Computed values

We ran r2SCAN+rVV10 on hexagonal Laves phase Os2Sc and found that its spin moment of Os is 0.00 μB.